{"compound": "LaScPt2Sn2", "space_group": "P-3m1", "method": "DFT (r2SCAN)", "plasma frequency ωp [eV]": 3.97, "square root of the mean-square Fermi velocity [×10⁵ m/s]": 6.59, "λ × ρ0 [×10⁻¹⁶ Ω m²]": 21.8, "lowest free-carrier plasma energy [eV]": 3.57, "max. plasma freq. [eV]": 4.15, "ρ0λ along the best axis [×10⁻¹⁶ Ω m²]": 21.3}
{"compound": "Y₃AgAu₂Zn₂In", "space_group": "Amm2", "method": "DFT (r2SCAN)", "volume [Å³/atom]": 21.4}
{"compound": "In2SbAs", "space_group": "P-4m2", "system": "-0.5% uniaxial strain along [110]", "method": "DFT (r2SCAN)", "strain energy per atom [meV/atom]": 0.072, "σ (uniaxial, tension positive) [GPa]": -0.176}
{"compound": "Y₆PSe₂S₃", "space_group": "C2/m", "method": "DFT (r2SCAN)", "E_f [eV atom⁻¹]": -2.15}
{"compound": "C₂H₅KN₃O₃PS₂", "space_group": "P1̄", "system": "CB electrons", "method": "HSE06 + spin-orbit coupling", "remark": "The electrons are so heavy that they may hop rather than move in bands, which the calculation assumes", "thermoelectric power at 900 K and a carrier density of 1e+18 cm⁻³ [μV/K]": -751, "thermoelectric power at 900 K and a carrier density of 1e+19 cm⁻³ [μV/K]": -552, "thermoelectric power at 900 K and a carrier density of 1e+20 cm⁻³ [μV/K]": -353, "thermoelectric power at 900 K and a carrier density of 1e+21 cm⁻³ [μV/K]": -152}
{"compound": "gamma-CuBr", "space_group": "F-43m", "method": "DFT (r2SCAN)", "crystallographic density Dx [g/cm3]": 5.27, "formation energy with respect to competing phases [meV/atom]": 48, "cohesive energy Ec [eV atom⁻¹]": 2.94, "observed": "density 5 g/cm³, cohesive energy 132.8 kcal/mol"}
{"compound": "Ca2Cd3O5", "space_group": "C2/m", "method": "DFT (r2SCAN)", "E_hull [meV/atom]": 0.0, "cohesive energy Ec [eV atom⁻¹]": 4.22, "crystallographic density Dx [g/cm3]": 6.22}
{"compound": "Ni₁₄CuSn", "space_group": "Amm2", "method": "DFT (r2SCAN)", "E_f [eV atom⁻¹]": 0.04}
{"compound": "Pb on Ge(111)", "method": "r²SCAN with HSE06 band edges", "Schottky barrier Φn [eV]": 0.73, "Schottky barrier Φp [eV]": -0.08, "observed": "Pb on Ge: Schottky barrier for electrons 0.38 eV (300 K, n-type, highest reported value)"}
{"compound": "La₅C₂I₉", "space_group": "P1̄", "method": "r²SCAN+rVV10", "me* at 4° from the (010) plane normal [mₑ]": 1.9, "me* (28° from a*) [mₑ]": 3.6, "electron effective mass along a direction 3° from [101] [mₑ]": 6.0}
{"compound": "CoNi2Pd", "space_group": "P4/mmm", "method": "EAM (force field)", "volume [Å³/atom]": 12.1}
{"compound": "UNp₃N₄", "space_group": "I4/mmm", "method": "DFT (r2SCAN)", "Fermi-level density of states g(EF) in the presence of SOC [per eV per atom]": 0.98}